DFT results

With r²SCAN + spin-orbit coupling, we obtain for hole transport in tetragonal CdSiN2 (I-42d) a S at carrier concentration 1e+18 cm⁻³ and T = 600 K of 756 uV/K, a S at carrier concentration 1e+19 cm⁻³ and T = 600 K of 558 uV/K, a S at carrier concentration 1e+20 cm⁻³ and T = 600 K of 362 uV/K and a S at carrier concentration 1e+21 cm⁻³ and T = 600 K of 189 uV/K. Calculations on orthorhombic Sr2Y2Cu2O7 (Ima2) with r²SCAN yield a magnetic moment of 0.00 Bohr magnetons per atom. Calculations on tetragonal LuPuO4 (P4/mmm) with r²SCAN yield a convex hull distance ΔE_hull of 0.0 meV per atom, a cohesive energy Ec of 6.61 eV/atom, a D_calc of 11 g/cm^3 and an E_form (SOC) of -3.499 eV/atom. Calculations on monoclinic TlRuBr6 (C2/m) with r²SCAN+rVV10 yield an out-of-plane distance between a layer's outermost nuclei of 3.54 angstrom, a bulk layer spacing d of 5.48 angstrom and a distance of closest approach between atoms of different layers of 3.68 angstrom. Calculations on O on P's site in YP5 (P21/m) (site 4f at 0.29 0.53 0.4) with r²SCAN with HSE06 band edges yield a (1+/0) thermodynamic transition level above the valence band edge of 0.63 eV and a (1+/0) thermodynamic transition level below the conduction band edge of 0.07 eV. Calculations on Mn(SeO3)2 (P21/c) with r²SCAN+U yield a Pugh ratio (K/G) of 1.43, a longitudinal sound velocity vL of 4.41 km/s, a shear-wave speed cs of 2.66 km/s, a Debye-averaged speed of sound of 2.94 km/s, a θD of 363 K and a minimum phonon thermal conductivity of 0.93 W m-1 K-1. With r²SCAN, we obtain for a pair made of a C-for-O substitution and a La-for-Zr substitution in monoclinic zirconium dioxide (P21/c) (remark: the host may rearrange around C_O(+4)) a binding energy of the complex ((C_O–La_Zr)^••• from C_O^•••• + La_Zr′, positive means attraction) of 1.38 eV. Calculations on a missing P atom in orthorhombic K2LiAlP2 (Ibam) with DD-RSH-CAM (remark: further charges may be stable) yield a (3+/2+) thermodynamic transition level above the valence band edge of 0.13 eV, a (3+/2+) thermodynamic transition level below the conduction band edge of 2.99 eV, a (2+/1+) thermodynamic transition level above the valence band edge of 0.61 eV, a (2+/1+) thermodynamic transition level below the conduction band edge of 2.50 eV, a (1+/0) thermodynamic transition level above the valence band edge of 2.08 eV and a (1+/0) thermodynamic transition level below the conduction band edge of 1.03 eV. Calculations on PaAs2 (001) [P4/nmm]/ZnTe (100) [F-43m] with r²SCAN+rVV10 with HSE06 band edges (remark: this method failed a lab check: a barrier's change between two metals on one substrate) yield an n-type barrier height of 1.77 eV and a p-type barrier height of 0.264 eV. Calculations on LT-zirconium molybdate with r²SCAN yield a heat of formation of -2.53 eV/atom. Calculations on monoclinic LiTlMg2Cl6 (C2/c) with r²SCAN+rVV10 yield an average net Bader charge per Li atom of 0.90 e, an average net Bader charge per Tl atom of 0.76 e, an average net Bader charge per Mg atom of 1.73 e and an average net Bader charge per Cl atom of -0.85 e. Calculations on CdSnAs2 (100) [I-42d] covered by ZnSnSb2 (100) [I-42d], coincidence cell 3 with r²SCAN+rVV10 yield a W_sep of 1.33 J m-2, a closest approach of atoms across the junction of 2.46 angstrom and an interfacial dipole of -0.06 eV. As measured, Al (Fm-3m) has a shear modulus of 26 GPa (fcc), a Young's modulus of 70 GPa (bulk), a Poisson's ratio of 0.345 (fcc), a C11 of 106.8 GPa (fcc, single crystal) and a C12 of 61.3 GPa (fcc). With r²SCAN, we obtain for fcc aluminum a shear modulus (isotropic average) of 43.4 GPa, a polycrystalline Young's modulus E of 113 GPa, an isotropic Poisson's ratio of 0.299, an elastic stiffness constant C11 of 144 GPa, an elastic stiffness constant C12 of 68.1 GPa and an elastic stiffness constant C13 of 68.1 GPa. With PBEsol, we obtain for tetragonal Y2TiNbGe2 (P-4m2) (remark: doubtful: two programs disagree under PBEsol) an electronic density of states near the Fermi level (within about 0.2 eV) of 0.812 states/eV per atom. As measured, K2Mg(SeO4)2·6H2O (P21/c) has a size of the birefringence of 0.017 (monoclinic Tutton's salt, single crystal, at 589 nm). With r²SCAN shifted to the HSE06 gap, we obtain for monoclinic K2Mg(SeO4)2·6H2O (P21/c) a n∞ of 1.53, an electronic contribution to the dielectric constant of 2.35, a refractive index at a wavelength of 589 nm of 1.54, a long-wavelength birefringence of 0.010, a 589 nm birefringence of 0.010 and an Abbe number of 63. Calculations on tetragonal Cu6SbAsS8 (P-42m) with r²SCAN yield a rigidity modulus of 32 GPa and an E-modulus of 86 GPa.